Calculated properties

When MgHg3O4 (space group Cmcm) is calculated with DFT (PBEsol), the density is 9.005 g/cm³, the mean distance to the nearest neighbour is 2.027 Å, the lattice constant a is 8.593 Å, the lattice constant b is 7.836 Å, the lattice constant c is 7.560 Å and the mean distance from the Hg site to its 4 nearest neighbours is 2.285 Å.
We ran DFT (PBEsol) on Pt2ZnAl2Si (space group I-42d) and found that its density is 8.98 g/cm³, its energy above competing phases is 57 meV/atom and its states at Fermi level is 0.37 per eV per atom.
When IrNi3Ge2Si2 (space group Amm2) is calculated with r2SCAN meta-GGA, the density is 9.244 g/cm³, the mean distance to the nearest neighbour is 2.359 Å, the lattice constant a is 3.392 Å, the lattice constant b is 6.284 Å, the lattice constant c is 9.603 Å and the mean distance from the Ir site to its 6 nearest neighbours is 2.482 Å.
We ran DFT (PBEsol) on Sc4Ir2CoNi (space group R-3m) (2 + 2 superlattice) and found that its density is 9.051 g/cm³, its mean distance to the nearest neighbour is 2.716 Å, its lattice constant a is 4.456 Å, its lattice constant c is 43.66 Å, its mean distance from Co to its 8 nearest neighbours is 2.722 Å and its mean distance from Ni to its 8 nearest neighbours is 2.735 Å.
When amorphous TiO2 is calculated with r²SCAN+rVV10 (remark: a learned potential made the glass), the density is 3.85 g/cm³.
Experiment gives Nd3S4 (I-43d) a density of 6.02 g/cm³ (x-ray). When Nd3S4 (space group I-43d) is calculated with r2SCAN meta-GGA, the density is 5.87 g/cm³, the energy above competing phases is 39 meV/atom and the states at Fermi level is 0.69 per eV per atom.
We ran r2SCAN meta-GGA on GdZrO4 (space group P2_1/c) and found that its density is 7.06 g/cm³, its energy above competing phases is 180 meV/atom and its cohesive energy is 6.79 eV/atom.
As measured, LiGaS2 (Pna21) has a density of 2.94 g/cm³ (calculated X-ray density). When LiGaS2 (space group Pna2_1) is calculated with r2SCAN meta-GGA, the density is 2.91 g/cm³, the energy above competing phases is -103 meV/atom and the cohesive energy is 3.77 eV/atom.
When Pb3La2Sn3S12 (orthorhombic) is measured, the density is 5.821 g/cm³ (calculated from lattice parameters). When Pb3La2Sn3S12 (space group Pmc2_1) is calculated with r²SCAN+rVV10, the density is 5.72 g/cm³, the energy above competing phases is 16 meV/atom and the cohesive energy is 4.33 eV/atom.
We ran r2SCAN meta-GGA on pyrochlore Dy2Sn2O7 and found that its density is 7.99 g/cm³ and its energy above competing phases is -69 meV/atom.
When YTh2H6 (space group Immm) is calculated with r2SCAN meta-GGA, the density is 7.89 g/cm³, the energy above competing phases is 3 meV/atom, the cohesive energy is 3.98 eV/atom and the states at Fermi level is 0.18 per eV per atom.
We ran r2SCAN meta-GGA on In4AlN2As3 (space group Cm) and found that its density is 5.612 g/cm³, its mean distance to the nearest neighbour is 2.287 Å, its lattice constant a is 6.695 Å, its lattice constant b is 4.001 Å, its lattice constant c is 16.48 Å and its β of the conventional cell is 97.71 °.
We ran r2SCAN meta-GGA on CsNbO2F2 (space group Pc) and found that its density is 4.81 g/cm³, its energy above competing phases is -7 meV/atom and its cohesive energy is 5.54 eV/atom.
We ran r²SCAN+rVV10 on amorphous antimony-tellurium (58 at.% Sb and 42 at.% Te) (remark: a learned potential made the glass) and found that its density is 6.03 g/cm³.
When amorphous La-doped SiO2 (22 cation % La) is calculated with r²SCAN+rVV10 (remark: a learned potential made the glass), the density is 3.318 g/cm³, the Young's modulus is 67.423 GPa, the mean coordination of the cations is 4.626, the mean bond length is 1.918 Å and the formation energy is -3.151 eV/atom.
When Ti2Pt2CuPdAu2 (space group P-4m2) (1 + 1 superlattice) is calculated with r2SCAN meta-GGA, the density is 14.30 g/cm³, the mean distance to the nearest neighbour is 2.753 Å, the lattice constant a is 3.931 Å, the lattice constant c is 7.889 Å, the mean distance from Pd to its 12 nearest neighbours is 2.785 Å and the mean distance from Cu to its 12 nearest neighbours is 2.781 Å.